Calculated properties

Mg3Pd2PtIn3 (P-62m) / r2SCAN meta-GGA / PDOS(E<sub>F</sub>) of palladium 4d orbitals per eV per atom of Pd: 0.15 / PDOS(E<sub>F</sub>) of platinum 5d orbitals per eV per atom of Pt: 0.19 / PDOS(E<sub>F</sub>) of indium 5s orbitals per eV per atom of In: 0.086 / PDOS(E<sub>F</sub>) of indium 5p orbitals per eV per atom of In: 0.44
NbCu<sub>2</sub>Zn (#123) / r2SCAN meta-GGA / 400–700 nm absorption cross section per volume of a sphere in water in the small-particle limit: 18 μm²/μm³ / 700–1350 nm absorption cross section per volume of a sphere in water in the small-particle limit: 4.1 μm²/μm³
InGa<sub>2</sub>Te<sub>3</sub> (#12), tellurium-site nitrogen (NTe), on the 4i (0.15, 0, 0.05) site / HSE06 hybrid DFT / transition level ε(+1/0) measured from the VBM: 0.21 eV / donor ionization energy (+1/0): 1.40 eV / acceptor ionization energy (0/-1): 0.24 eV / transition level ε(0/-1) measured down from the CBM: 1.38 eV
Cr<sub>5</sub>Rh<sub>6</sub>Sb (#12) / r2SCAN meta-GGA / formation energy per atom: -0.23 eV/atom
Hf<sub>2</sub>GeO<sub>2</sub> (#12) / r2SCAN meta-GGA / formation energy per atom: -2.50 eV/atom
ZnBe<sub>2</sub>Te<sub>3</sub> (#9), (010) slab / r2SCAN+rVV10 / surface electron affinity E<sub>ea</sub> calculated with a semilocal XC functional: 3.09 eV / surface ionization energy (IE) calculated with a semilocal XC functional: 5.42 eV
rhombohedral Sb1 Si1 Te3 (R-3, #148) / r2SCAN+rVV10 / electron occupation of the 5s subshell per antimony atom: 2.0 / Sb 5s-band center vs. VBM (occupied states): -8.98 eV / electron occupation of the 5p subshell per antimony atom: 2.7 / electron occupation of the 3p subshell per silicon atom: 2.6 / electron occupation of the 5s subshell per tellurium atom: 1.8 / Te 5s-band center vs. VBM (occupied states): -11.36 eV
melilite-type K<sub>2</sub>CoV<sub>2</sub>O<sub>7</sub> / r2SCAN+U and HSE06 / longitudinal e<sub>max</sub>: 0.02 C/m² / maximum longitudinal piezoelectric coefficient d<sub>33</sub>*: 0.9 pC/N / maximum shear piezoelectric charge constant: 3.9 pC/N / magnitude of the piezoelectric charge constant under hydrostatic pressure: 0.0 pC/N / longitudinal g<sub>max</sub>: 15.7 mV m/N / square of the maximum thickness-mode electromechanical coupling factor: 0.0 %